Calculated properties

| compound | symmetry | case | functional | remark | result |
|---|---|---|---|---|---|
| Ca2ZrRuO6 | P21/c | - | r2SCAN | - | magnetisation μ0M 0.19 T; spin polarization ratio at the Fermi level -100 % |
| CaMn(PO₄)₂ | C2/m, monoclinic | - | HSE06 | - | maximum absolute local magnetic moment on Mn (atomic-sphere integration) 2.57 Bohr magnetons |
| BaCu₂Al | R3̄m, rhombohedral | +2.25% uniaxial deformation along [0001] | r2SCAN | without LO-TO splitting | highest phonon wavenumber at q = 0 (without LO–TO splitting) 318 cm-1 |
| SrBiO2Cl | Cmcm | - | r2SCAN | - | elastic constant C11 108 GPa; elastic constant C12 21.5 GPa; elastic constant C13 28.6 GPa; elastic constant C22 53.6 GPa; elastic constant C23 21.8 GPa; elastic constant C33 141 GPa |
| VTe | P4/nmm, tetragonal | (001) slab, top layer Te, then 2 V, from the bulk band edges | r2SCAN+rVV10 | - | E_vac − E_CBM 4.4 eV |
| Na₂ThSnSe₄ | P2/m, monoclinic | - | r2SCAN+rVV10 | - | formation energy -1.4 eV atom⁻¹ |
| Zr₂Ru₅Si₃ | Cmc2₁, orthorhombic | (011) slab | r2SCAN | - | specific surface energy 2.5 J m⁻² |
| Na₃GaB₄O₉ | P2₁/m, monoclinic | 600 K | r2SCAN | - | lattice thermal conductivity κL 1.8 W/m·K; phonon thermal conductivity of the isotopically pure crystal 1.8 W/m·K; polycrystalline lattice thermal conductivity (100 nm grain size) 1.6 W/m·K; thermal diffusivity of the lattice 0.54 mm²/s; isochoric volumetric heat capacity 3.25 MJ/(m³ K); heat-capacity-weighted mean anharmonic linewidth relative to frequency (%) 5.3 |